DFT results

When Ag5Ga7 in C2/m is calculated with DFT (r2SCAN), the unit cell volume is 438.5 Å³ and the number of formula units Z is 2.
When Ga2SeTe in P-3m1 is calculated with MACE-MPA-0+D3(BJ) (machine-learned potential), the unit cell volume is 216.2 Å³ and the number of formula units Z is 2.
When Nb2Ta in C2/m is calculated with rev-vdW-DF2, the cell volume (6 atoms) is 107.3 Å³.
We ran OFR2 on GaY in Cmcm and found that its conventional cell volume is 185.9 Å³ and its number of atoms in the cell is 8.
When Cr7Zr6 in C2/m is calculated with DFT (r2SCAN), the volume of the conventional unit cell is 473.2 Å³ and the number of formula units Z is 2.
We ran DFT (r2SCAN) on Sc3Se in Cmcm and found that its unit cell volume is 340.8 Å³, its number of formula units Z is 4 and its volume per atom is 21.30 Å³.
We ran rev-vdW-DF2 on elemental sulfur in R-3m and found that its conventional cell volume (hexagonal axes, 18 atoms) is 430.0 Å³.
When LiYMg2 in Fm-3m is calculated with DFT (r2SCAN), the cell volume V (Z = 4) is 391.8 Å³.
When Be6NiZn in R-3m is calculated with DFT-PBEsol, the cell volume V (hexagonal axes, 24 atoms) is 210.8 Å³ and the volume per atom is 8.785 Å³.
We ran DFT-PBE on Hf4ZrN5 in R-3m and found that its volume of the conventional unit cell (hexagonal axes) is 351.8 Å³ and its number of formula units Z is 3.
When Ir3Zn4 in R-3m is calculated with DFT (LDA), the unit cell volume (hexagonal axes, Z = 3) is 302.3 Å³ and the volume per atom is 14.40 Å³.
We ran HSEsol on AgZn2AlTe4 in I-4 and found that its unit-cell volume (16 atoms) is 461.8 Å³.
We ran r2SCAN+U on SrNi2(PO4)2·2H2O in C2/m and found that its cell volume is 361.8 Å³ and its number of formula units Z is 2.
We ran DFT (r2SCAN) on Zr2Ge in I4/mcm and found that its cell volume V is 240.4 Å³ and its number of atoms in the cell is 12.
We ran r2SCAN+rVV10 on As2EuIn2 in P63/mmc and found that its volume of the unit cell is 273.5 Å³ and its number of formula units Z is 2.
When AsGa2P in P-4m2 is calculated with DFT-PBEsol, the unit cell volume is 170.7 Å³ and the number of formula units Z is 2.